Computed values

Task: estimate the r²SCAN result for Ca3ZnGe5O14 (space group P321, no. 150).
Answer: 11 component of the elastic stiffness tensor in Voigt notation 136 GPa, 12 component of the elastic stiffness tensor in Voigt notation 79.2 GPa, 13 component of the elastic stiffness tensor in Voigt notation 75.9 GPa, 33 component of the elastic stiffness tensor in Voigt notation 220 GPa, 44 component of the elastic stiffness tensor in Voigt notation 38.7 GPa and 14 component of the elastic stiffness tensor in Voigt notation 7.0 GPa

Q: What does r2SCAN+U give for Ba2Co(BO3)2 (space group C2/m, no. 12) (remark: without LO-TO splitting)?
A: The highest optical phonon frequency at Γ is 1219 cm-1.